DFT results

| compound | space group | theory | remark | energy of formation [eV per atom] | experiment |
|---|---|---|---|---|---|
| Ca3Pt2Zn | Pnma | DFT-r2SCAN | - | -0.8 | - |
| Ni3B (trinickel boride) | R-3c, rhombohedral | SCAN | doubtful: it includes the strain energy of another functional's geometry | -0.1 | Ni3B (orthorhombic, Pnma): formation enthalpy = -88.9 kJ/mol, or -0.23 eV/atom (298 K) |
| Tb3Au3Ga8 | Immm, orthorhombic | DFT-r2SCAN | - | -0.6 | - |
| Cs2Cd3Te4 | Ibam, orthorhombic | r²SCAN-L | - | -0.9 | - |
| Bi4Si3O12 | I-43d | TM | doubtful: it includes the strain energy of another functional's geometry | -2.1 | - |
| Ba2EuCmO6 | Fm-3m, cubic | DFT-r2SCAN | - | -2.9 | - |
| TiCoBi | F-43m, cubic | r²SCAN+rVV10 | - | -0.3 | - |
| Ni2PtGe | P4/mmm, tetragonal | DFT-r2SCAN | - | -0.3 | - |